Simulation summary

## B$_{2}$RaS$_{4}$ (I4, no. 79)
r2SCAN+rVV10 results
mass density: 4.18 g cm⁻³
cohesion energy: 4.90 eV atom⁻¹